| crystal | symmetry | method | reflectance dip wavelength [nm] | reflectivity at the dip wavelength [%] |
|---|---|---|---|---|
| Ba2SbSe3 | Immm | r²SCAN+rVV10 | 530 | 18 |
| LaAg2Al4Si | P4/nmm | r2SCAN meta-GGA | 500 | 50 |
| Sc2OsIr | Fm-3m, cubic | r2SCAN meta-GGA | 450 | 40 |
| Sc4Rh2Cu | R-3m, rhombohedral | r2SCAN meta-GGA | 440 | 36 |
| V11Rh | Immm | r2SCAN meta-GGA | 430 | 53 |
| Sc2AgSi2 | P4/mbm, tetragonal | r2SCAN meta-GGA | 400 | 38 |
| Hf4Sn2CN | P-3m1, trigonal | r2SCAN meta-GGA | 550 | 48 |
| Ca2NbPt4Ge3 | P-4m2 | r2SCAN meta-GGA | 530 | 46 |